Simulation summary

DFT-r2SCAN run on MgPdCm2O6 (space group P21/c) finished: electron density of states mass = 4.4 m_e, effective density of conduction states at 300 K = 2.3e+20 per cm³, distance to the next conduction band of its spin = 0.00 eV, hole mass = 11 m_e, hole density of states mass = 16 m_e, effective density of valence states at 300 K = 1.7e+21 per cm³
r²SCAN+rVV10 run on indium tin selenide In3SnSe6 (space group P21/m) finished: volume = 25.6 Å³ per atom